Computed values

Within r2SCAN+rVV10, K₄LaNp₃S₈ in R-3m is found to have a Np 5f orbital occupancy per atom of 4.2, an occupied Np 5f band center relative to the valence band maximum of -0.67 eV, a S 3p orbital occupancy per atom of 4.8 and an occupied S 3p band center relative to the valence band maximum of -3.18 eV.
Within r2SCAN, Ba3Zn2In in P4/mmm is found to have a C11 of 38.3 GPa, a C12 of 14.2 GPa, a C13 of 16.5 GPa, a C33 of 38.5 GPa, a C44 of 19.1 GPa and a C66 of 19.7 GPa.
Within r2SCAN, Zr₄Pt in I4/mmm is found to have a Bader volume averaged over Zr sites of 20.0 Å^3 and a Bader volume averaged over Pt sites of 25.2 Å^3.
Within r2SCAN, the (103) surface plane of tetragonal inverse spinel Zn₂GeO₄ (remark: may be polar) is found to have a surface energy per unit area of 1.36 J/m^2.
Cs2BaMg2S4 in C2/m was studied in PBEsol, where its formation energy equals -1.54 eV/atom.
Within r2SCAN+rVV10 with HSE06 band edges, a Zr₂Si(101)/CaF₂(110) stack (remark: this method failed a lab check: a barrier's change between two metals on one substrate) is found to have an n-type Schottky barrier height of 2.32 eV and a p-type Schottky barrier height of 7.17 eV.
C₁₈H₁₀S₂ in P2₁/c was studied in r2SCAN+rVV10, where its ΔE_hull equals 159 meV/atom, its E_coh equals 5.56 eV/atom and its ρ equals 1.57 g cm⁻³.
Within r2SCAN+U, AlTiO3 in P1 is found to have a C24 of 7.3 GPa, a C25 of -34.6 GPa, a C26 of -11.0 GPa, a C34 of 0.6 GPa, a C35 of 1.0 GPa and a C36 of -5.1 GPa.
SrRhPdGa₂ in I-4m2 was studied in r2SCAN, where its reflectance (λ = 450 nm) equals 48 %, its reflectance (λ = 550 nm) equals 62 %, its reflectance (λ = 633 nm) equals 63 % and its reflectance (λ = 650 nm) equals 62 %.
a film of Bi₂GeTe₄(0001) on CuAlTe₂(110) was studied in r2SCAN+rVV10 with HSE06 band edges, where its valence band offset (film relative to the substrate) equals -0.0813 eV and its conduction band offset (film relative to the substrate) equals -1.85 eV.
Within HSE06, W substituting for Ti at the TiSi(111)/Si(001) interface (incorporated dose: 1.12x10^14 at/cm2) (remark: an idealized interface; the same calculation in r2SCAN failed its lab check) is found to have an interfacial segregation energy relative to bulk TiSi of -0.50 eV and a dopant-induced shift of the electron Schottky barrier of -0.08 eV.
Within r2SCAN, Ti₄GaSb in P4/mcc is found to have an atomic volume of 17.9 Å^3/atom.
Within r2SCAN, Nb₂VFe in P4/mmm is found to have a Bader volume averaged over Nb sites of 16.4 Å^3, a Bader volume averaged over V sites of 12.8 Å^3 and a Bader volume averaged over Fe sites of 14.9 Å^3.
La2AuZn in Fm-3m was studied in r2SCAN, where its wavelength of the reflectance dip equals 690 nm and its reflectivity at the dip equals 56 %.
Within r2SCAN+U, KMoF₄ in P-1 is found to have a magnetic moment per atom of 0.00 Bohr magnetons per atom.
Hf₃Zr₂In in Cmmm was studied in r2SCAN, where its Hf-5d N(EF) per eV per Hf atom equals 1.11, its Zr-4d N(EF) per eV per Zr atom equals 1.07, its In-5s N(EF) per eV per In atom equals 0.014 and its In-5p N(EF) per eV per In atom equals 0.29.
Within r2SCAN, Fe₃Pt₁₂Al in P4/mmm is found to have a Fe–Pt nearest-neighbor distance of 2.74 Å, a Pt–Al nearest-neighbor distance of 2.74 Å and a dNN(Pt–Pt) of 2.74 Å.
Within r2SCAN+rVV10, Ag₂SiTe₃ in Imm2 is found to have a shear modulus G of 13 GPa and a tensile modulus of 36 GPa.
Within r2SCAN+rVV10, C₁₄H₂₄CuN₂O₁₀S₄ in P-1 is found to have a N-site Vzz of -5.75 ×10²¹ V/m², a N-site field-gradient asymmetry parameter of 0.16, a N quadrupolar coupling magnitude of 2.84 MHz, a highest N NQR frequency of 2.25 MHz, a Cu-site Vzz of -11.8 ×10²¹ V/m² and a Cu-site field-gradient asymmetry parameter of 0.15.
Within r2SCAN+rVV10, C₁₅H₁₃Cl₃N₃NdO in P-1 (remark: 4f levels left out) is found to have a computed minimum vertical gap between the valence and conduction bands of 2.90 eV.
Within r2SCAN, Sc3TiCu2 in P4mm is found to have a plasma frequency of 3.16 eV, a √⟨v_F²⟩ of 3.09 ×10⁵ m/s, a bulk resistivity × electron mean free path of 16.9 ×10⁻¹⁶ Ω m², a smallest principal plasma frequency of 1.63 eV, an ωp,max of 3.69 eV and a figure of merit ρλ along the optimal transport axis of 12.5 ×10⁻¹⁶ Ω m².
Within r2SCAN, rock-salt HfN in Fm-3m is found to have a bulk modulus K of 284 GPa. Experiment gives it a bulk modulus of 260 GPa.
TiCr₂AlC₂ in P6₃/mmc was studied in PET-OMat-S (machine-learned potential), where its atomic volume equals 11.0 Å^3/atom.
TiMnS8 in P422 was studied in PBEsol, where its atomic volume equals 16.5 Å^3/atom.